Within DFT-r2SCAN, eta-AuSn4 (Ccce) is found to have a unit cell volume (Z = 4) of 510.7 Å³ and a volume per atom of 25.54 Å³.

Sc2GeSiO7 (Cm) was studied in DFT-PBEsol, where its unit-cell volume equals 261.9 Å³ and its number of atoms in the cell equals 22.